Calculated properties

formula, space group, functional, result
cubic TbHg intermetallic, "Pm-3m, no. 221", r2SCAN, electron phonon coupling lambda 0.67; three lowest branches share of lambda 68 %; superconducting temperature without 4f moments 1.5 K; superconducting temperature anisotropic without 4f moments 1.5 K; superconducting temperature by McMillan's formula without 4f moments 1.7 K; superconducting temperature by Allen and Dynes formula without 4f moments 1.7 K
cubic TaW3 intermetallic, "Fm-3m, no. 225", PBEsol+SOC, electron phonon coupling lambda 0.20; three lowest branches share of lambda 28 %; superconducting temperature 0.00 K; superconducting temperature anisotropic 0.00 K; Sommerfeld coefficient with phonon enhancement 4.6 mJ/(K² mol of formula units); states of both spins at Fermi level 0.41 per eV per atom
Cu3Au-type ZrIr3, -, r2SCAN, electron phonon coupling lambda 0.32; three lowest branches share of lambda 22 %; superconducting temperature 0.00 K; superconducting temperature anisotropic 0.00 K; Sommerfeld coefficient with phonon enhancement 7.2 mJ/(K² mol of formula units); states of both spins at Fermi level 0.58 per eV per atom
tetragonal scandium magnesium germanide (Sc2MgGe2), "P4/mbm, no. 127", r2SCAN, electron phonon coupling lambda 0.19; three lowest branches share of lambda 11 %; superconducting temperature 0.00 K; superconducting temperature anisotropic 0.00 K; Sommerfeld coefficient with phonon enhancement 3.8 mJ/(K² mol of formula units); states of both spins at Fermi level 0.27 per eV per atom
orthorhombic Ca2IrPdZn intermetallic, "Imm2, no. 44", PBEsol+SOC, electron phonon coupling lambda 0.22; three lowest branches share of lambda 38 %; superconducting temperature 0.00 K; superconducting temperature anisotropic 0.00 K; Sommerfeld coefficient with phonon enhancement 5.6 mJ/(K² mol of formula units); states of both spins at Fermi level 0.39 per eV per atom
hexagonal titanium molybdenum aluminum carbide (TiMo2AlC2), "P63/mmc, no. 194", r2SCAN, electron phonon coupling lambda 0.57; three lowest branches share of lambda 22 %; superconducting temperature 3.4 K; superconducting temperature anisotropic 3.7 K; superconducting temperature by McMillan's formula 3.9 K; superconducting temperature by Allen and Dynes formula 4.0 K
Ti2Ge3Si, C2221, r2SCAN, electron phonon coupling lambda 0.30; three lowest branches share of lambda 11 %; superconducting temperature 0.00 K; superconducting temperature anisotropic 0.00 K; Sommerfeld coefficient with phonon enhancement 6.1 mJ/(K² mol of formula units); states of both spins at Fermi level 0.33 per eV per atom
orthorhombic lanthanum nickel silicide (LaNiSi2), "Cmcm, no. 63", r2SCAN, electron phonon coupling lambda 0.41; three lowest branches share of lambda 17 %; superconducting temperature 0.46 K; superconducting temperature anisotropic 0.52 K; superconducting temperature by McMillan's formula 0.54 K; superconducting temperature by Allen and Dynes formula 0.55 K